Bi4P6Se18 in P-1, #2, As dopant on a Se site, Wyck. 2i, x/a = 0.39, y/b = 0.83, z/c = 0.93
functional: HSE06
E(+1/0) - E_VBM: 0.65 eV
donor ionization energy (+1/0): 1.39 eV
acceptor ionization energy (0/-1): 0.67 eV
E_CBM - E(0/-1): 1.37 eV

C10H17N5O5 in P21
functional: HSE06
calculated energy band gap: 5.22 eV

Y5P4S, (100) film, about 9 Å thick ({310} on the underlying cubic axes), with Sc for the outermost Y
functional: HSE06
calculated energy band gap: 0.00 eV

FeBO3 in P63/mmc, #194
functional: r2SCAN+U
ΔE to next VB (same spin): 0.12 eV